Crystal, Space group, Case, Method, Remark, Result
monoclinic thallium rhodium tungsten oxide (Tl2RhW3O12), C2/m, -, r2SCAN meta-GGA, -, formation energy -1.8 eV atom⁻¹
Sc3MgZn2, P4/mmm, -, r2SCAN meta-GGA, -, Vzz(Mg) 0.11 ×10²¹ V/m²; Mg quadrupolar asymmetry parameter ηQ 0.00; Mg NQCC (absolute value) 0.518 MHz; highest Mg NQR frequency 0.156 MHz; Vzz(Zn) -0.18 ×10²¹ V/m²; Zn quadrupolar asymmetry parameter ηQ 0.00
rhombohedral potassium plutonium zirconium selenide (K4Pu3ZrSe8), R-3m, -, r2SCAN+rVV10, -, modulus of the Pu atomic spin moment with SO coupling 4.75 μ_B; modulus of the Zr atomic spin moment with SO coupling 0.28 μ_B; net spin magnetisation including spin-orbit coupling 15.55 μB per formula unit
triclinic CuC5NH3I4, P-1, -, r2SCAN+rVV10, -, average Bader volume of Cu 14.5 Å^3; average Bader volume of C 10.6 Å^3; average Bader volume of N 14.0 Å^3; average Bader volume of H 6.1 Å^3; average Bader volume of I 43.4 Å^3
monoclinic IrSbP, P2_1/c, "point defect C_P, in the growth limit that most favours this defect", r2SCAN with HSE06 band edges, further charges may be stable, "formation energy (charge 0, Fermi level at VBM) 3.38 eV; formation energy (charge -1, Fermi level at VBM) 3.39 eV"
orthorhombic Cs2UO2(P2O7), Pmmn, "point defect H_i, in the growth limit that most favours this defect", r2SCAN with HSE06 band edges, -, formation energy (EF = Eg/2) 0.06 eV
monoclinic bismuth titanium selenide (BiTi2Se6), C2/m, -, r2SCAN+rVV10, -, reflectivity for light of wavelength 450 nm 32 %; reflectivity for light of wavelength 550 nm 38 %; reflectivity for light of wavelength 633 nm 39 %; reflectivity for light of wavelength 650 nm 40 %
CuPd(110)/orthorhombic perovskite-type SrHfO3(001), -, -, r2SCAN+rVV10, -, interface distance d_int 1.99 Å
hexagonal Y-Zr compound YZr11, P6/mmm, -, r2SCAN meta-GGA, -, C11 124 GPa; C12 76.3 GPa; C13 47.6 GPa; C33 155 GPa; C44 37.1 GPa
LaPtIn, P-62m, "(10-10) surface, ending in half a plane of LaPtIn over In", r2SCAN meta-GGA, -, out-of-plane displacement of outer indium atoms (positive away from the slab centre) 0.15 Å; out-of-plane displacement of outer platinum atoms (positive away from the slab centre) -0.40 Å; out-of-plane displacement of outer lanthanum atoms (positive away from the slab centre) -0.22 Å
rhombohedral lithium yttrium uranium selenide (Li3Y3USe8), R-3m, -, r2SCAN+rVV10, -, spacing between the uppermost valence band and the next one of like spin 0.00 eV
tetragonal calcium manganese phosphide (CaMn2P2), I4/mmm, -1% biaxial strain parallel to (001), DFT (PBEsol), -, total magnetic moment per atom 0.4 μB/atom
orthorhombic vanadium iron boride (V2FeB2), Immm, -, r2SCAN meta-GGA, -, bulk modulus B 260 GPa
cubic Nb-Fe compound Nb3Fe, Fm-3m, constrained to the Nb3Ru lattice, DFT (PBEsol), without LO-TO splitting, ω_max(Γ) 221 1/cm
orthorhombic La-Pd compound LaPd, Cmcm, "neutral point defect V_La, La-rich limit", r2SCAN meta-GGA, -, formation energy of the unrelaxed defect 3.05 eV; net moment change 0.0 μ_B
tetragonal copper nickel sulfide (Cu3NiS4), I-42m, -, r2SCAN meta-GGA, -, Cu 3d PDOS per atom integrated over occupied states 9.5; centroid of the occupied Cu 3d PDOS (EF = 0) -2.67 eV; Ni 3d PDOS per atom integrated over occupied states 8.5; centroid of the occupied Ni 3d PDOS (EF = 0) -2.76 eV; S 3p PDOS per atom integrated over occupied states 4.8; centroid of the occupied S 3p PDOS (EF = 0) -3.77 eV
trigonal yttrium silver scandium oxide (YAg2ScO4), P-3m1, electrons in the conduction band, r2SCAN + SOC, -, maximum power factor divided by relaxation time at 300 K 4.1 ×10¹⁰ W/(m K² s); maximum power factor divided by relaxation time at 600 K 10 ×10¹⁰ W/(m K² s)
cubic Y3Al5O12(110) grown on cubic PbS(110), -, -, r2SCAN+rVV10, -, shortest film–substrate distance 2.18 Å
monoclinic Sr2Bi2O2S3, C2/m, -, r2SCAN meta-GGA, -, shear modulus G 25 GPa; elastic modulus (E) 63 GPa
orthorhombic BeZnGe2N4, Aem2, -, PET-OMAD-S (machine-learned potential), -, Hill-averaged shear modulus GH 110.1 GPa; Young's modulus (Voigt–Reuss–Hill average) 274.0 GPa; ω_max(Γ) of the simulation cell 775.3 1/cm; E − E(I-4 ordering) 47.48 meV atom⁻¹; Hill-averaged Poisson ratio 0.245; polycrystalline longitudinal elastic wave velocity vl 7.642 km s⁻¹
Nb4FeCo, I422, -, r2SCAN meta-GGA, -, total magnetic moment per atom 0.0 μB/atom
orthorhombic Nb-Mo-Ir-Pt compound NbMoIrPt, Pmmm, -, r2SCAN meta-GGA, -, Nb 4d PDOS per atom integrated over occupied states 4.2; centroid of the occupied Nb 4d PDOS (EF = 0) -2.94 eV; Mo 4d PDOS per atom integrated over occupied states 5.2; centroid of the occupied Mo 4d PDOS (EF = 0) -2.65 eV; Ir 5d PDOS per atom integrated over occupied states 7.9; centroid of the occupied Ir 5d PDOS (EF = 0) -3.37 eV
rhombohedral sodium silver indium bromide (Na2AgInBr6), R3, -, r2SCAN+rVV10 shifted to the HSE06 gap, -, computed offset of the absorption onset above the band gap 0.39 eV; direct optical absorption onset E_onset at 10 μm⁻¹ 3.52 eV; direct absorption coefficient at 589 nm 0.00 per μm; theoretical maximum power conversion efficiency of a 0.5 μm thick solar cell from direct absorption 5.2 %
orthorhombic BiCuSCl2, Cmcm, electrons in the conduction band, r2SCAN + SOC, "The undoped crystal's own electrons and holes change the coefficient by 10 μV/K or more up to 10¹⁹ per cm³ at 600 K and up to 10²⁰ at 900 K, and the second set's often at heavier doping and lower temperature too. Those values hang on the gap, and on giving electrons and holes the same relaxation time. r2SCAN usually makes a gap too narrow. HSE06 gives these bands a gap of 1.26 eV", thermoelectric power at 900 K and a carrier density of 1e+18 cm⁻³ -137 μV K⁻¹; thermoelectric power at 900 K and a carrier density of 1e+19 cm⁻³ -174 μV K⁻¹; thermoelectric power at 900 K and a carrier density of 1e+20 cm⁻³ -247 μV K⁻¹; thermoelectric power at 900 K and a carrier density of 1e+21 cm⁻³ -98 μV K⁻¹